First-principles data

Within r²SCAN, AgAl alloyed with Cu at 3 of 10 Ag positions (remark: it fails the test of stability) is found to have a volume change on formation from the elements of -0.383 %, an enthalpy of formation of -0.00958 eV/atom and an energy relative to the lowest-energy decomposition products of 0.079 eV/atom.
Within r²SCAN+U, rhombohedral Pt3NiCaO8 (R-3m) is found to have a phonon contribution to the entropy (T = 50 K) of 17 J/(mol K), a phonon contribution to the entropy (T = 100 K) of 57 J/(mol K), a phonon contribution to the entropy (T = 200 K) of 147 J/(mol K), a phonon contribution to the entropy (T = 298 K) of 231 J/(mol K), a phonon contribution to the entropy (T = 600 K) of 422 J/(mol K) and a phonon contribution to the entropy (T = 1000 K) of 578 J/(mol K).
Within PET-OMAD-S (machine-learned potential), TaAs2 (C2/m) is found to have a lowest zone-center optical phonon frequency (negative if imaginary) of 121.9 cm-1, a mean linear expansion coefficient α at 300 K of 6.800 ×10⁻⁶ K⁻¹, a Grüneisen constant γ at 300 K of 1.234, a heat capacity at constant pressure (300 K) of 70.83 J/(mol K) and a S_298.15 of 94.26 J/(mol K).
Within r²SCAN, orthorhombic NiTmC2 (Amm2) is found to have a convex hull distance ΔE_hull of 0.0 meV per atom, a Fermi-level density of states of 0.23 per eV per atom, a γ_band of 2.20 mJ/(mol K²) and a D_calc of 9.03 g/cm^3.
monoclinic Fe7Hf2 (C2/m) was studied in PBEsol+DMFT, where its γ_el equals 130.14 mJ/(mol K²).
Within r²SCAN, rhombohedral AlInO2 (R-3m) is found to have a convex hull distance ΔE_hull of 66 meV per atom, an energy of cohesion of 5.31 eV/atom, a Fermi-level density of states of 0.001 per eV per atom, a γ_band of 0.012 mJ/(mol K²) and a D_calc of 6.16 g/cm^3.
Within r²SCAN, the AuAl2 IMC is found to have a volume change on formation from the elements of 9.94 %, an enthalpy of formation of -139.8 kJ/mol, an energy relative to the lowest-energy decomposition products of -63 kJ/mol, a Young's modulus E of 121 GPa, a bulk modulus B of 119 GPa and an elastic shear modulus of 46 GPa.
Within r²SCAN, YPd2Ge2 (I4/mmm) is found to have a phonon contribution to the entropy (T = 50 K) of 25.0 J/(mol K), a phonon contribution to the entropy (T = 100 K) of 72.5 J/(mol K), a phonon contribution to the entropy (T = 200 K) of 144.0 J/(mol K), a phonon contribution to the entropy (T = 298 K) of 190.5 J/(mol K), a phonon contribution to the entropy (T = 600 K) of 275.5 J/(mol K) and a phonon contribution to the entropy (T = 1000 K) of 339.0 J/(mol K).
orthorhombic ZnNbMg14 (Amm2) was studied in r²SCAN, where its convex hull distance ΔE_hull equals 88 meV per atom, its energy of cohesion equals 1.93 eV/atom, its Fermi-level density of states equals 0.39 per eV per atom, its γ_band equals 14.6 mJ/(mol K²) and its D_calc equals 2.43 g/cm^3.
rhombohedral AlZn2PdY4 (R-3m) was studied in r²SCAN, where its convex hull distance ΔE_hull equals 16 meV per atom, its energy of cohesion equals 3.92 eV/atom, its Fermi-level density of states equals 0.56 per eV per atom, its γ_band equals 10.64 mJ/(mol K²) and its D_calc equals 5.71 g/cm^3.
Ca2PdNbO6 (P21/m) was studied in r²SCAN, where its C_V,m at 50 K equals 25 J/(mol K), its C_V,m at 100 K equals 81 J/(mol K), its C_V,m at 200 K equals 160 J/(mol K), its C_V,m at 298 K equals 198 J/(mol K), its C_V,m at 600 K equals 234 J/(mol K) and its C_V,m at 1000 K equals 244 J/(mol K).
hexagonal NbTiC2 (P-6m2) was studied in GGA-PBEsol, where its lowest zone-center optical phonon frequency (negative if imaginary) equals 285.3 cm-1, its mean linear expansion coefficient α at 300 K equals 3.637 ×10⁻⁶ K⁻¹, its linear thermal expansivity normal to the c-axis at 300 K equals 2.804 ×10⁻⁶ K⁻¹, its linear thermal expansion coefficient parallel to the c axis at 300 K equals 5.304 ×10⁻⁶ K⁻¹, its Grüneisen constant γ at 300 K equals 1.045 and its heat capacity at constant pressure (300 K) equals 71.64 J/(mol K).